r2SCAN + spin-orbit coupling predicts that electron carriers in Nb2Ir2InSb (I-42d, No. 122) (remark: The undoped crystal's own electrons and holes change the coefficient by 10 μV/K or more up to 10¹⁸ per cm³ at 600 K and up to 10¹⁹ at 900 K, and the second set's often at heavier doping and lower temperature too. Those values hang on the gap, and on giving electrons and holes the same relaxation time. HSE06 gives these bands a gap of 1.00 eV) has a maximum PF/τ at 300 K of 7.2 ×10¹⁰ W/(m K² s), a maximum PF/τ at 600 K of 19 ×10¹⁰ W/(m K² s) and a maximum PF/τ at 900 K of 29 ×10¹⁰ W/(m K² s). r2SCAN + spin-orbit coupling predicts that electron carriers in Cu2HgSnSe2S2 (Fmm2, No. 42) (remark: The undoped crystal's own electrons and holes change the coefficient by 10 μV/K or more up to 10¹⁸ per cm³ at 300 K, up to 10¹⁹ at 600 K and up to 10¹⁹ at 900 K, and the second set's often at heavier doping and lower temperature too. Those values hang on the gap, and on giving electrons and holes the same relaxation time. r2SCAN usually makes a gap too narrow. HSE06 gives these bands a gap of 0.54 eV) has a (PF/τ)_max (300 K, abs(S) ≥ 100 μV/K) of 1.0 ×10¹⁰ W/(m K² s), a (PF/τ)_max (600 K, abs(S) ≥ 100 μV/K) of 4.3 ×10¹⁰ W/(m K² s) and a (PF/τ)_max (900 K, abs(S) ≥ 100 μV/K) of 21 ×10¹⁰ W/(m K² s). HSE06 + spin-orbit coupling predicts that valence-band holes in BaHf(BO3)2 (R-3c, No. 167) has a maximum PF/τ at 300 K of 8.7 ×10¹⁰ W/(m K² s), a maximum PF/τ at 600 K of 19 ×10¹⁰ W/(m K² s) and a maximum PF/τ at 900 K of 26 ×10¹⁰ W/(m K² s). r2SCAN + spin-orbit coupling predicts that valence-band holes in CdZn7Se8 (F-43m, No. 216) has a maximum PF/τ at 300 K of 7.0 ×10¹⁰ W/(m K² s), a maximum PF/τ at 600 K of 24 ×10¹⁰ W/(m K² s) and a maximum PF/τ at 900 K of 41 ×10¹⁰ W/(m K² s). HSE06 + spin-orbit coupling predicts that holes in Sr2SiSe2S2 (P21/m) has a maximum PF/τ at 300 K of 4.2 ×10¹⁰ W/(m K² s), a maximum PF/τ at 600 K of 11 ×10¹⁰ W/(m K² s) and a maximum PF/τ at 900 K of 15 ×10¹⁰ W/(m K² s). HSE06 + spin-orbit coupling predicts that valence-band holes in CaMgGeO4 (Pnma, No. 62) has a maximum PF/τ at 300 K of 12 ×10¹⁰ W/(m K² s) and a maximum PF/τ at 600 K of 18 ×10¹⁰ W/(m K² s). r2SCAN + spin-orbit coupling gives electron carriers in alpha-AgSbS2 (C2/c, No. 15) a maximum PF/τ at 300 K of 8.0 ×10¹⁰ W/(m K² s), a maximum PF/τ at 600 K of 16 ×10¹⁰ W/(m K² s) and a maximum PF/τ at 900 K of 22 ×10¹⁰ W/(m K² s). r2SCAN + spin-orbit coupling gives valence-band holes in TiRhAs (Pnma, No. 62) (remark: The undoped crystal's own electrons and holes change the coefficient by 10 μV/K or more up to 10²¹ per cm³ at 300 K, up to 10²¹ at 600 K and up to 10²¹ at 900 K, and the second set's often at heavier doping and lower temperature too. Those values hang on the overlap, and on giving electrons and holes the same relaxation time. r2SCAN can close a real gap. HSE06 gives these bands no gap) a maximum PF/τ at 300 K of 14 ×10¹⁰ W/(m K² s), a maximum PF/τ at 600 K of 15 ×10¹⁰ W/(m K² s) and a maximum PF/τ at 900 K of 10 ×10¹⁰ W/(m K² s). r2SCAN + spin-orbit coupling gives holes in alpha-PbO2-type SnO2 (Pbcn) a maximum PF/τ at 300 K of 34 ×10¹⁰ W/(m K² s), a maximum PF/τ at 600 K of 48 ×10¹⁰ W/(m K² s) and a maximum PF/τ at 900 K of 50 ×10¹⁰ W/(m K² s). HSE06 + spin-orbit coupling gives electron carriers in α-NaFeO2-type SrHfN2 a maximum PF/τ at 300 K of 9.7 ×10¹⁰ W/(m K² s), a maximum PF/τ at 600 K of 27 ×10¹⁰ W/(m K² s) and a maximum PF/τ at 900 K of 48 ×10¹⁰ W/(m K² s). r2SCAN + spin-orbit coupling predicts that valence-band holes in Ba2SnSbP (P2_1/m, No. 11) (remark: The undoped crystal's own electrons and holes change the coefficient by 10 μV/K or more up to 10¹⁹ per cm³ at 300 K, up to 10²⁰ at 600 K and up to 10²⁰ at 900 K, and the second set's often at heavier doping and lower temperature too. Those values, of which some even have their sign reversed, hang on the gap, and on giving electrons and holes the same relaxation time. r2SCAN usually makes a gap too narrow. HSE06 gives these bands a gap of 0.23 eV) has a maximum PF/τ at 300 K of 7.2 ×10¹⁰ W/(m K² s), a maximum PF/τ at 600 K of 12 ×10¹⁰ W/(m K² s) and a maximum PF/τ at 900 K of 13 ×10¹⁰ W/(m K² s). r2SCAN + spin-orbit coupling gives valence-band holes in BaSrZn2F8 (I-4, No. 82) (remark: The holes are so heavy that they may hop rather than move in bands, which the calculation assumes) a maximum PF/τ at 300 K of 4.5 ×10¹⁰ W/(m K² s), a maximum PF/τ at 600 K of 4.4 ×10¹⁰ W/(m K² s) and a maximum PF/τ at 900 K of 4.0 ×10¹⁰ W/(m K² s).